intermetallic Ta$_{2}$WCo (Fm$\bar{3}$m); r2SCAN; mass density: 15.93 g/cm^3; nearest-neighbor distance averaged over all atoms: 2.735 Å; unit cell dimension a: 6.317 Å; mean bond length between the Co site and its 8 nearest neighbours: 2.735 Å
melt-quenched amorphous Te-Ge-As (35 at.% Ge and 17 at.% As, balance Te); r²SCAN+rVV10 (remark: a learned potential made the glass); harmonic vibrational heat capacity per unit mass at 500 K: 0.248 J/g·K; harmonic vibrational heat capacity per unit mass at 600 K: 0.249 J/g·K
L12 TiAl$_{3}$ (Pm$\bar{3}$m); PBEsol (remark: without LO-TO splitting); highest-frequency Γ mode without LO–TO splitting: 352 cm-1
La$_{2}$Ir$_{3}$CuSb$_{4}$ (lanthanum iridium copper antimonide) (P$\bar{4}$m2); r2SCAN; Re ε$_{r}$ at 633 nm wavelength: 3.1; optical dielectric constant (imaginary part, 633 nm): 11
AcO$_{2}$SeY (P4mm), 300 K; r2SCAN; median free path ℓ of the phonons that carry heat: 99 nm; median group speed of heat-conducting phonon modes: 2.4 km/s; median τ of heat-carrying phonons: 36 ps
SnGe7 (P-43m), Ge migration by the vacancy mechanism, path: the easiest; r²SCAN on a learned potential's paths; activation energy for migration: 0.92 eV
Y2WO6 (P2/c), at 300 K; r2SCAN; frequency at which the normalised accumulated lattice thermal conductivity reaches 50%: 55 cm-1; frequency at which the normalised accumulated lattice thermal conductivity reaches 90%: 148 cm-1
ScFe$_{2}$P$_{2}$ (scandium iron phosphide) (I4/mmm); r2SCAN; minimum Fe–P interatomic distance: 2.17 Å; minimum Sc–P interatomic distance: 2.88 Å
Al5P2As2Sb (Imm2); r2SCAN; unit cell dimension a: 4.028 Å; lattice parameter b: 4.029 Å; c: 28.43 Å; mass density: 3.372 g/cm^3; nearest-neighbor distance averaged over all atoms: 2.447 Å; minimum first-shell distance around P: 2.403 Å
bcc Fe (Im$\bar{3}$m); PBEsol; electrical resistivity at 300 K: 6 μΩ·cm [measured: resistivity = 10 μΩ cm (bcc, 273 K)]
C$_{4}$H$_{2}$N$_{5}$O$_{6}$Rb (Pc); r²SCAN+rVV10; bulk modulus B: 23 GPa
Hg$_{2}$SnSe$_{4}$ (mercury tin selenide) (I$\bar{4}$); HSE06+SOC; intrinsic σ/τ along the a axis at 600 K: 0.00043 ×10¹⁸ per Ω m s; intrinsic σ/τ along the a axis at 900 K: 0.017 ×10¹⁸ per Ω m s; intrinsic c-axis conductivity per unit relaxation time (σ$_{c}$/τ) at T = 600 K: 0.00037 ×10¹⁸ per Ω m s; intrinsic c-axis conductivity per unit relaxation time (σ$_{c}$/τ) at T = 900 K: 0.014 ×10¹⁸ per Ω m s
ordered Ba$_{0.25}$Sr$_{0.75}$SnO$_{3}$ (Pm); r2SCAN; valence-band separation E$_{v1}$ − E$_{v2}$: 0.01 eV
SrEr2S4 (Pnma); r2SCAN; elastic constant C$_{44}$: 44.1 GPa; elastic constant C$_{55}$: 29.0 GPa; elastic constant C$_{66}$: 33.6 GPa
Sc$_{2}$BiAs (scandium bismuth arsenide) (R$\bar{3}$m); PET-OMAD-S (machine-learned potential); G$_{Hill}$: 38.44 GPa; Young's modulus E in the Hill approximation: 98.21 GPa; elastic constant C$_{11}$: 117.5 GPa; elastic constant C$_{12}$: 41.58 GPa; elastic constant C$_{13}$: 58.59 GPa; elastic constant C$_{33}$: 110.2 GPa
Ti$_{6}$RhTe$_{2}$ (titanium rhodium telluride) (P$\bar{6}$2m); r2SCAN; electrical resistivity at 300 K: 82 μΩ·cm